Computed values

Crystal, Space group, Functional, Result, lab value
Lu2Ti2O7, P21, r²SCAN, elastic constant (C44) 68.6 GPa; elastic constant (C55) 91.5 GPa; elastic constant (C66) 106 GPa; elastic constant (C15) -0.6 GPa; elastic constant (C25) 0.6 GPa; elastic constant (C35) -1.1 GPa, -
yttrium monoaluminate, Pnma, "a learned potential, Reuss's bound at 300 K, on a structure that the potential relaxed and DFT didn't", Reuss bulk modulus at 300 K by a learned potential 206.2 GPa, "bulk modulus 192 GPa (GdFeO3-type perovskite, isothermal, from high-pressure compression)"
InHf6N, R-3, r²SCAN, "electrons per atom (filled shells, Hf 5d) 2.9; band centre from the Fermi level (filled shells, Hf 5d) -1.75 eV; electrons per atom (filled shells, In 5s) 1.1; band centre from the Fermi level (filled shells, In 5s) -6.45 eV; electrons per atom (filled shells, In 5p) 2.6; band centre from the Fermi level (filled shells, In 5p) -2.54 eV", -
Ag2SrGeS4, I222, "HSE06 with spin-orbit coupling where it matters, at 300 K", density-of-states mass of the electrons in HSE06 0.27 mₑ, -